DFT results

BaLa2MnSe5 (No. 140) by r²SCAN+rVV10 -> cell volume V 984.6 Å³, number of atoms in the cell 36